full matrix elements in PBEsol, on HSE06's bands run on AgAlMg2Te4 in I-42m, tetragonal finished: hole mobility from full matrix elements = 73 cm²/(V s)